r2SCAN gives Mn₃ZnN₂ (space group P6₃/mmc, #194) a largest magnetic moment from the spin density integrated over an atomic sphere of 3.16 μB and an E(best non-AM order) − E(best AM order) of -165 meV per magnetic atom. r2SCAN predicts that Sc₂SrBa₂O₆ (space group I4/mmm, #139) (temp. 300 K) has a median MFP of heat-carrying phonons of 13 nm, a median vg of heat-carrying phonons of 2.8 km/s and a median lifetime of heat-carrying phonons of 6.0 ps. r2SCAN+U shifted to the HSE06 gap gives CoAc₂PbO₆ (space group P2₁/c, #14) a calculated absorption onset energy minus bandgap of 0.72 eV, an energy at which direct absorption first reaches 10 per micrometre of 3.50 eV, an absorption coefficient at 589 nm from direct transitions of 0.00 per μm and a photovoltaic efficiency limit of a 0.5 μm film from direct optical transitions of 6.8 %. r2SCAN gives InCu₂Er (space group Fm3̄m, #225) (remark: metallic, and in good metals electrons carry most of the heat) a Pugh's ductility index (B/G) of 2.13, a speed of sound (longitudinal) of 4.07 km/s, a transverse speed of sound of 2.19 km/s, a mean sound speed of 2.44 km/s, a characteristic Debye temperature Θ of 280 K and a lower limit of lattice thermal conductivity of 0.70 W m-1 K-1. r2SCAN gives Hf2CuBeAl2 (space group C2/m) an rms Fermi velocity of 4.30 10⁵ m/s, a plasma frequency along the a axis of 4.23 eV, a ħω_p,b of 4.28 eV and a Drude plasma frequency for E ∥ c of 4.05 eV. r2SCAN predicts that KCd4P3 (space group R-3m) has an optical permittivity ε_opt of 10.6, an ionic part of the relative permittivity of 16.3, a refractive index of 3.25, a birefringence of 0.806, a below-gap reflectance of 0.280 and an electronic contribution to the polarizability of 35.7 Å³ per formula unit. r2SCAN predicts that FeMo₈V (space group R3m, #160) has a mass density of 9.61 g/cm^3, a cohesive energy (E_coh) of 5.41 eV/atom and a total DOS at the Fermi energy of 0.508 per eV per atom. HSE06 gives a (011̄1) slab of WY₂Ba₃O₉ (space group P3̄m1, #164) (top layer O, then Ba, from the bulk band edges) a conduction band minimum below the vacuum level of 1.10 eV. r2SCAN+rVV10, without spin-orbit coupling, over all directions gives ZrNb2WO4(AsO4)4 (space group P4) a CBM effective mass of 2.19 m0. r2SCAN predicts that In₂AgLa₃ (space group P4/mmm, #123) has an ε″ (interband, 3 eV) of 9.0 and an ε″ (interband, 5 eV) of 6.3. r2SCAN+rVV10 gives Y₄SiSbTe₂ (space group P2/m, #10) a single-crystal elastic constant C46 of 19.1 GPa. r2SCAN+U+rVV10 predicts that In₂MnCdCl₆ (space group R3̄, #148) has a density of states effective mass for electrons of 0.54 m0, a conduction band effective density of states Nc at 300 K of 9.9e+18 per cm³, a CB1–CB2 separation within the CBM spin channel of 0.72 eV, an effective mass (holes) of 2.1 m0, a hole DOS mass mdh of 6.2 m0 and an effective density of states for holes at T = 300 K of 3.9e+20 per cm³. r2SCAN predicts that Ti₅CrN₆ (space group C2/m, #12) has an electric field gradient Vzz at Cr of -0.26 ×10²¹ V/m², a η of the EFG at Cr of 0.70, a Cr quadrupolar coupling constant CQ (absolute value) of 0.959 MHz and a highest-frequency Cr NQR line of 0.517 MHz. PET-MAD-S 1.6 (machine-learned potential) gives PdTa₂ (space group P4/nmm, #129) a cell volume per atom of 17.0 Å³/atom. rMGGAC predicts that a sheet of chromium disulfide (CrS₂) (space group R3m, #160) (2-layer slab) has a calculated Eg of 0.61 eV. r2SCAN gives Zn₄AuPd (space group C2/m, #12) a minimum Pd–Zn interatomic distance of 2.60 angstrom and a minimum Au–Zn interatomic distance of 2.64 angstrom.